Computed values

| Formula | Symmetry | Case | Method | Remark | Result |
|---|---|---|---|---|---|
| SnRhTe | P21/c | hole carriers | HSE06 + SOC | - | Seebeck coefficient at 900 K (doping 1e+18 per cm³) 86 μV/K; Seebeck coefficient at 900 K (doping 1e+19 per cm³) 310 μV/K; Seebeck coefficient at 900 K (doping 1e+20 per cm³) 271 μV/K; Seebeck coefficient at 900 K (doping 1e+21 per cm³) 117 μV/K |
| (100) Zn2MnN3 surface | Cmc21 | 4.7 Å thick film | DFT (PBEsol) | not the ground state | density of states within about 0.2 eV of the Fermi level 0.322 states/eV per atom; spin polarisation near the Fermi level -23.50 %; largest spin moment on one atom 1.282 μB |
| Tl2GeO3 | P21/c | - | hybrid DFT (HSE06) | - | theoretical least direct gap 3.50 eV |
| Sr2SnN2 | Cmce | - | DFT (r2SCAN) | - | theoretical band gap 0.00 eV |
| BiRhBa | Pnma | - | DFT (r2SCAN) | - | energy of formation -0.57 eV/atom |
| CsMgPO4·6H2O | P63mc | - | r²SCAN+rVV10 | - | energy of formation -1.57 eV/atom |
| NbAg3S3Se | R3m | - | hybrid DFT (HSE06) | - | theoretical smallest direct gap 2.907 eV; hole mass (harmonic mean over directions) 0.739 m_e |
| SnTiO4 | Cmmm | - | hybrid DFT (HSE06) | - | theoretical band gap 3.43 eV |
| TiTaNbW | F-43m | - | DFT (r2SCAN) | - | elastic constant (C11) 276 GPa; elastic constant (C44) 44.4 GPa |
| SrMgV(PO4)2 | P-1 | - | r²SCAN+U | - | bulk modulus 81 GPa |
| CdYbNa2Sb2 | Pmc21 | n-type conduction | HSE06 + SOC | - | Seebeck coefficient at 300 K (doping 1e+18 per cm³) -439 μV/K; Seebeck coefficient at 300 K (doping 1e+19 per cm³) -256 μV/K; Seebeck coefficient at 300 K (doping 1e+20 per cm³) -105 μV/K; Seebeck coefficient at 300 K (doping 1e+21 per cm³) -40 μV/K |
| IrSi3As2 | P1 | at 300 K | DFT (r2SCAN) | - | frequency below which heat is carried (50%) 63 cm-1; frequency below which heat is carried (90%) 108 cm-1 |